Calculated properties

Crystal, Space group, Functional, Result
fcc calcium metal, No. 225, DFT (PBE), unit cell volume 169.1 Å³; number of atoms in the cell 4; volume per atom 42.27 Å³
IrMgNi, No. 74, r²SCAN+rVV10, unit cell volume (Z = 4) 172.0 Å³; volume per atom 14.33 Å³
H2LiN, No. 56, MACE-MPA-0+D3(BJ) (machine-learned potential), unit cell volume (16 atoms) 119.1 Å³
F4In2KTl, No. 6, MS0, unit cell volume 157.6 Å³; number of formula units Z 1; volume per atom 19.70 Å³
Ag3Ti, No. 194, EAM (force field), unit cell volume 139.0 Å³; number of formula units Z 2
VAu2, Cmcm, OFR2, unit cell volume (Z = 4) 194.6 Å³
Cu3S2Tl, No. 12, r²SCAN+rVV10, unit cell volume 420.7 Å³; number of formula units Z 4; volume per atom 17.53 Å³
AlBN2, No. 156, DFT (r2SCAN), unit cell volume 32.87 Å³; number of formula units Z 1
Fe7Ti, No. 229, DFT (r2SCAN), unit cell volume 192.2 Å³; number of formula units Z 2
ZrRu7, Fm-3m, DFT (PBEsol), unit cell volume 451.2 Å³; number of atoms in the cell 32
CdHgTe2, No. 156, Stillinger-Weber (force field), unit cell volume 135.4 Å³; number of formula units Z 1; volume per atom 33.84 Å³
CoSb2Sc3, No. 62, DFT (r2SCAN), unit cell volume 510.7 Å³; number of formula units Z 4
Cd2Hg2S3Se, No. 25, PET-MAD-S 1.6+D3(BJ) (machine-learned potential), unit cell volume (8 atoms) 209.4 Å³
B10C2Mg5Na, No. 38, DFT (r2SCAN), unit cell volume (Z = 2) 334.8 Å³
C6LaSi, No. 59, r²SCAN+D4, unit cell volume 391.4 Å³; number of atoms in the cell 32
B2Ir3Pr, No. 191, DFT (r2SCAN), unit cell volume 82.50 Å³; number of formula units Z 1